DFT results

| Compound | Symmetry | Method | Remark | Result |
|---|---|---|---|---|
| orthorhombic AlIn₄P₄Sb | Imm2 | GFN1-xTB (tight binding) | - | conventional cell volume (20 atoms) 528.8 Å³ |
| AlB2N2As | Cm | revPBE+D3(BJ) | - | cell volume V (Z = 2) 179.9 Å³ |
| Pt4SiP | R-3m | r2SCAN+SOC | - | cell volume (hexagonal axes) 278.4 Å³; number of atoms in the cell 18 |
| FeCN2 | Cmcm | SevenNet-l3i5 (machine-learned potential) | doubtful | cell volume (Z = 4) 167.9 Å³ |
| tetragonal IrLaSbO | P4/nmm | SevenNet-0 (machine-learned potential) | - | unit cell volume (Z = 2) 168.2 Å³; volume per atom 21.03 Å³ |
| tetragonal W₂Ta₃C₅ | I4/mmm | PET-OMAD-S (machine-learned potential) | - | unit cell volume (20 atoms) 213.6 Å³ |
| monoclinic SmNdNa₂S₄ | P2/m | r²SCAN | - | unit-cell volume (Z = 1) 192.7 Å³; volume per atom 24.09 Å³ |
| orthorhombic Ni₄Mg₂AsP₃ | Amm2 | r2SCAN+rVV10+SOC | - | unit-cell volume (20 atoms) 271.7 Å³ |
| Cr3Pd | Pm-3n | rev-vdW-DF2 | - | cell volume V 98.20 Å³; number of formula units Z 2 |
| NiPtBi2 | P-3m1 | r2SCAN+rVV10 | - | volume of the unit cell (Z = 1) 83.32 Å³ |
| WO3 | Pm | r2SCAN+U | - | cell volume (Z = 3) 167.4 Å³; volume per atom 13.95 Å³ |
| orthorhombic Co₅W | Cmmm | EAM (force field) | doubtful: it relaxed to a cell whose proportions differ from the given one's by over 8% | conventional cell volume 143.6 Å³; number of formula units Z 2; volume per atom 11.97 Å³ |
| hexagonal Be₂Ni₃Mg | P6/mmm | r²SCAN | - | unit cell volume 67.44 Å³; number of atoms in the cell 6 |
| orthorhombic AgRbH₂Br₄ | I222 | r2SCAN+D3(BJ) | - | cell volume V (Z = 2) 430.7 Å³ |
| monoclinic Co₄Nb₃TaP₄ | Pm | PBEsol | - | unit cell volume 148.7 Å³; number of formula units Z 1 |
| cubic ZnHgP | F-43m | PBEsol | - | conventional cell volume 239.8 Å³; number of atoms in the cell 12; volume per atom 19.98 Å³ |
| ErAl2 | P6/mmm | PET-OMat-S (machine-learned potential) | - | unit cell volume 61.18 Å³; number of formula units Z 1; volume per atom 20.39 Å³ |
| PtSe2 | R-3m | r2SCAN+D3(BJ) | - | volume of the unit cell (hexagonal axes, Z = 3) 202.6 Å³; volume per atom 22.51 Å³ |
| PbCd2SnTe4 | Pmmm | SevenNet-l3i5 (machine-learned potential) | - | unit cell volume 251.4 Å³; number of formula units Z 1; volume per atom 31.42 Å³ |
| tetragonal BiZn₂Ni₂As | P4mm | PBEsol | - | cell volume (Z = 1) 91.80 Å³ |
| TlSe-type InTlSe₂ | - | SCAN | - | volume of the conventional unit cell (Z = 4) 456.5 Å³ |
| triclinic Au₄Pd₇Ca | P-1 | r²SCAN | - | unit cell volume 197.0 Å³; number of formula units Z 1 |
| CsCdZnCl5 | C2/c | r2SCAN+rVV10 | - | unit cell volume 924.2 Å³; number of atoms in the cell 32 |
| orthorhombic Al₇Au₄Y₃ | Immm | r²SCAN | - | conventional cell volume 539.3 Å³; number of atoms in the cell 28 |